Calculated properties

MnCrO3 (space group P-1) by r2SCAN+U => heat capacity at 50 K and constant volume 5.5 J/(mol K), heat capacity at 100 K and constant volume 26.5 J/(mol K), heat capacity at 200 K and constant volume 68.0 J/(mol K), heat capacity at 298 K and constant volume 91.5 J/(mol K), heat capacity at 600 K and constant volume 114.5 J/(mol K), heat capacity at 1000 K and constant volume 121.0 J/(mol K)
MnVF6 (space group P-1) by r2SCAN+U => heat capacity at 50 K and constant volume 35.2 J/(mol K), heat capacity at 100 K and constant volume 84.8 J/(mol K), heat capacity at 200 K and constant volume 141.6 J/(mol K), heat capacity at 298 K and constant volume 167.2 J/(mol K), heat capacity at 600 K and constant volume 189.6 J/(mol K), heat capacity at 1000 K and constant volume 196.0 J/(mol K)
Sr2MnHfO6 (space group C2/m, no. 12) by r2SCAN+U => heat capacity at 50 K and constant volume 35 J/(mol K), heat capacity at 100 K and constant volume 92 J/(mol K), heat capacity at 200 K and constant volume 163 J/(mol K), heat capacity at 298 K and constant volume 198 J/(mol K), heat capacity at 600 K and constant volume 233 J/(mol K), heat capacity at 1000 K and constant volume 243 J/(mol K)
NdCu3Fe4O12 (space group Im-3, no. 204) by r2SCAN+U => heat capacity at 50 K and constant volume 38 J/(mol K), heat capacity at 100 K and constant volume 134 J/(mol K), heat capacity at 200 K and constant volume 296 J/(mol K), heat capacity at 298 K and constant volume 380 J/(mol K), heat capacity at 600 K and constant volume 464 J/(mol K), heat capacity at 1000 K and constant volume 486 J/(mol K)